DFT results

r²SCAN+U gives Ag3NiF7 [C2/m] a net magnetization of 0.00 μB per atom. r²SCAN+rVV10 predicts that GaCrSe3 [P31c] (remark: the magnetic order is undecided) has a net magnetization of 0.60 μB per atom. r²SCAN+U gives CuIr2O6 [P321] a net magnetization of 0.26 μB per atom. r²SCAN gives Mg3HgS4 [Pmn21] a net magnetization of 0.00 μB per atom.